Computed values

LiScBr4 (space group Pmc21) | r2SCAN+rVV10 | magnetic moment per formula unit 0.00 μB
RbAg3Br4 (space group Pmn21) | r2SCAN | magnetic moment per formula unit 0.00 μB
Cs2UI4Br2 (space group I4/mmm) | PBEsol+U (remark: other calculations of this phase find no net moment) | magnetic moment per formula unit 2.00 μB
LaCuOS (space group P4/nmm) | HSE06 | magnetic moment per formula unit 0.00 μB
CaLa2O2F4 (space group I4/mmm) | r2SCAN+rVV10 | magnetic moment per formula unit 0.00 μB
Ti2CoAl3 (space group Cmmm) | SOGGA11 (remark: another spin order may be lower) | magnetic moment per formula unit 1.04 μB
Po2O3(CO3) (space group Cmc21) | r2SCAN+rVV10 | magnetic moment per formula unit 0.00 μB
Co2Ni2Ag (space group R-3m) | PBEsol (remark: another spin order may be lower) | magnetic moment per formula unit 4.62 μB
Y2IrGe (space group Amm2) | r2SCAN | magnetic moment per formula unit 0.00 μB
Zr3VTe8 (space group R-3m) | r2SCAN (remark: doubtful: the cells may be in different spin or electronic states, so their differences needn't come from the stated change; another spin order may be lower) | magnetic moment per formula unit 1.67 μB
VMnB4 (space group P6/mmm) | r2SCAN | magnetic moment per formula unit 0.74 μB
FeAu (space group Pm-3m) | rSCAN (remark: not the ground state) | magnetic moment per formula unit 3.19 μB